With r2SCAN with HSE06's shift, we obtain for amorphous niobium lanthanum aluminum oxide (La/(Nb+La+Al) = 0.39, Al/(Nb+La+Al) = 0.2) (remark: a learned potential made the glass) a theoretical optical gap E_opt from Tauc extrapolation of 4.66 eV and a refractive index at 633 nm of 2.029.